V6Ga2Al (P-1, no. 2) by r2SCAN meta-GGA => optical dielectric constant (real part, 633 nm) 1.6, dielectric loss factor ε″ at 633 nm wavelength 25
CsCdBr3 (P6_3/mmc, no. 194), Se incorporated on the Br sublattice (Se_Br) by r2SCAN+rVV10 with HSE06 band edges => PL band width W(300 K) for electron capture by the 0 state 0.48 eV
orthorhombic TeF6 by r2SCAN+rVV10 => energy separation between the two highest valence bands 0.00 eV
spinel ZnAl2Se4 by r2SCAN meta-GGA => electronic part of the relative permittivity (εel) 7.05, ionic dielectric constant 4.91, real part of the refractive index 2.66, optical birefringence 0.000, below-gap reflectance 0.205, electronic dipole polarizability 23.7 Å³ per formula unit
MoCrPt6 (P4/mmm, no. 123), +2% biaxial strain in the (100) plane by MACE-MPA-0 (machine-learned potential) => energy difference ΔE with respect to the unstrained lattice 11.92 meV/atom, mean in-plane normal stress in the tension-positive convention 5.880 GPa
RaSr2Se3 (P-3m1, no. 164) by PET-MAD-S 1.6 (machine-learned potential) => lowest optical phonon frequency at Γ (imaginary shown as negative) 58.73 1/cm
Na2ZnGeSeS3 (Cm, no. 8) by PET-OMAD-S (machine-learned potential) => enthalpy of formation -0.76 eV atom⁻¹
Sr3Pt7B2 (R-3m) by r2SCAN meta-GGA => EFG asymmetry parameter η at the B site 0.00
La4NS3 (Cmmm, no. 65) by r2SCAN meta-GGA => optical dielectric constant (real part, 633 nm) -1.5, dielectric loss factor ε″ at 633 nm wavelength 1.7
PrNpO4 (R-3m, no. 166) by r2SCAN meta-GGA => 300 K effective density of valence-band states NV 3.8e+19 cm⁻³, energy offset ΔE to the next same-spin valence band 0.52 eV, magnitude of the VBM offset between spin channels 1.67 eV
MgV2O6 (C2/c, no. 15) by r2SCAN meta-GGA => distance to the convex hull 0.0 meV/atom, cohesion energy 5.80 eV atom⁻¹, crystal density 3.04 g/cm^3
CaPtZn (Pnma, no. 62) by r2SCAN meta-GGA => ε2^inter(0.5 eV) 27, ε2^inter(0.75 eV) 38, ε2^inter(1 eV) 29, ε2^inter(1.25 eV) 18, ε2^inter(1.5 eV) 17, ε2^inter(2 eV) 19